{"compound": "Cu₂GaAl₂", "space_group": "Pmmn, #59", "method": "r2SCAN meta-GGA", "elastic constant C11 [GPa]": 207, "elastic constant C12 [GPa]": 31.3, "elastic constant C13 [GPa]": 89.3, "elastic constant C22 [GPa]": 212, "elastic constant C23 [GPa]": 77.3, "elastic constant C33 [GPa]": 196}
{"compound": "Ba₆IrAu", "space_group": "C2/m, #12", "method": "r²SCAN+rVV10", "elastic constant C44 [GPa]": 5.2, "elastic constant C55 [GPa]": 12.1, "elastic constant C66 [GPa]": 6.0, "elastic constant C15 [GPa]": -3.4, "elastic constant C25 [GPa]": 0.4, "elastic constant C35 [GPa]": -1.1}
{"compound": "CrFe₄Co", "space_group": "P4/mmm, #123", "method": "r2SCAN meta-GGA", "elastic constant C11 [GPa]": 257, "elastic constant C12 [GPa]": 135, "elastic constant C13 [GPa]": 128, "elastic constant C33 [GPa]": 263, "elastic constant C44 [GPa]": 119, "elastic constant C66 [GPa]": 121}
{"compound": "Ca2Au2Zn", "space_group": "Immm", "method": "r2SCAN meta-GGA", "elastic constant C11 [GPa]": 93.9, "elastic constant C12 [GPa]": 66.9, "elastic constant C13 [GPa]": 43.9, "elastic constant C22 [GPa]": 84.2, "elastic constant C23 [GPa]": 42.2, "elastic constant C33 [GPa]": 83.8}
{"compound": "BaAgAuGeS₄", "space_group": "C2, #5", "method": "r²SCAN+rVV10 and r²SCAN", "elastic constant C46 [GPa]": -4.1}
{"compound": "Zn₃BeSe₄", "space_group": "P4̄3m, #215", "method": "r2SCAN meta-GGA", "elastic constant C11 [GPa]": 98.9, "elastic constant C12 [GPa]": 53.6, "elastic constant C44 [GPa]": 46.3}
{"compound": "CoMn2Te4", "space_group": "C2/m", "method": "r2SCAN meta-GGA", "elastic constant C11 [GPa]": 93.5, "elastic constant C12 [GPa]": 37.2, "elastic constant C13 [GPa]": 37.9, "elastic constant C22 [GPa]": 98.3, "elastic constant C23 [GPa]": 41.9, "elastic constant C33 [GPa]": 87.5}
{"compound": "Ti4InGaN2", "space_group": "P-6m2", "method": "r2SCAN meta-GGA", "elastic constant C11 [GPa]": 307, "elastic constant C12 [GPa]": 77.5, "elastic constant C13 [GPa]": 102, "elastic constant C33 [GPa]": 284, "elastic constant C44 [GPa]": 116}
{"compound": "CaEr₂S₄", "space_group": "Pnma, #62", "method": "r2SCAN meta-GGA", "elastic constant C44 [GPa]": 21.9, "elastic constant C55 [GPa]": 37.2, "elastic constant C66 [GPa]": 45.5}
{"compound": "Rb₂HgCdSb₂", "space_group": "P6̄m2, #187", "method": "r²SCAN+rVV10", "elastic constant C11 [GPa]": 73.6, "elastic constant C12 [GPa]": 29.3, "elastic constant C13 [GPa]": 9.5, "elastic constant C33 [GPa]": 25.2, "elastic constant C44 [GPa]": 12.3}
{"compound": "Ti₃Mn₈In", "space_group": "Cm, #8", "method": "r2SCAN meta-GGA", "elastic constant C46 [GPa]": -0.7}
{"compound": "Pt3In4", "space_group": "R-3m", "method": "r2SCAN meta-GGA", "elastic constant C11 [GPa]": 121, "elastic constant C12 [GPa]": 104, "elastic constant C13 [GPa]": 103, "elastic constant C33 [GPa]": 170, "elastic constant C44 [GPa]": 48.4, "elastic constant C14 [GPa]": 6.5}
{"compound": "Y2CoPdGe4", "space_group": "Amm2", "method": "r2SCAN meta-GGA", "elastic constant C11 [GPa]": 164, "elastic constant C12 [GPa]": 65.0, "elastic constant C13 [GPa]": 106, "elastic constant C22 [GPa]": 158, "elastic constant C23 [GPa]": 85.9, "elastic constant C33 [GPa]": 177}
{"compound": "Sc₆Ge₂BiSe₃", "space_group": "C2/m, #12", "method": "r2SCAN meta-GGA", "elastic constant C46 [GPa]": -8.0}
{"compound": "NaCl-type LuBi", "method": "r²SCAN+rVV10", "elastic constant C11 [GPa]": 155, "elastic constant C12 [GPa]": 17.8, "elastic constant C44 [GPa]": 29.1}
{"compound": "Sr₂NiTaO₆", "space_group": "Fm3̄m, #225", "method": "r²SCAN+U", "elastic constant C11 [GPa]": 214, "elastic constant C12 [GPa]": 133, "elastic constant C44 [GPa]": 97.2}
{"compound": "Ag3P11", "space_group": "Cm", "method": "r2SCAN meta-GGA", "elastic constant C44 [GPa]": 37.9, "elastic constant C55 [GPa]": 32.1, "elastic constant C66 [GPa]": 33.3, "elastic constant C15 [GPa]": 4.1, "elastic constant C25 [GPa]": -0.5, "elastic constant C35 [GPa]": 0.0}
{"compound": "β-Li₃TaO₄", "method": "r2SCAN meta-GGA", "elastic constant C11 [GPa]": 145, "elastic constant C12 [GPa]": 72.9, "elastic constant C13 [GPa]": 79.9, "elastic constant C22 [GPa]": 146, "elastic constant C23 [GPa]": 78.0, "elastic constant C33 [GPa]": 169}
{"compound": "CaZn₃O₄", "space_group": "Cm, #8", "method": "r2SCAN meta-GGA", "elastic constant C46 [GPa]": -3.2}
{"compound": "C₁₂H₂₈N₆NiO₆", "space_group": "P1̄, #2", "method": "r²SCAN+rVV10", "elastic constant C45 [GPa]": -0.6, "elastic constant C46 [GPa]": -0.1, "elastic constant C56 [GPa]": 0.4}
{"compound": "BaFeNiAs₂", "space_group": "I4̄m2, #119", "method": "r2SCAN meta-GGA", "elastic constant C11 [GPa]": 131, "elastic constant C12 [GPa]": 21.7, "elastic constant C13 [GPa]": 53.3, "elastic constant C33 [GPa]": 84.1, "elastic constant C44 [GPa]": 39.1, "elastic constant C66 [GPa]": 30.5}
{"compound": "La₈PdAg₂", "space_group": "C2/m, #12", "method": "r2SCAN meta-GGA", "elastic constant C46 [GPa]": 1.7}
{"compound": "Fe₁₁O₁₂", "space_group": "P1̄, #2", "method": "r²SCAN+U", "elastic constant C11 [GPa]": 258, "elastic constant C12 [GPa]": 128, "elastic constant C13 [GPa]": 135, "elastic constant C22 [GPa]": 285, "elastic constant C23 [GPa]": 119, "elastic constant C33 [GPa]": 247}
{"compound": "HgGaCl₄", "space_group": "P1̄, #2", "method": "r²SCAN+rVV10", "elastic constant C11 [GPa]": 24.6, "elastic constant C12 [GPa]": 8.7, "elastic constant C13 [GPa]": 7.8, "elastic constant C22 [GPa]": 18.8, "elastic constant C23 [GPa]": 8.0, "elastic constant C33 [GPa]": 25.4}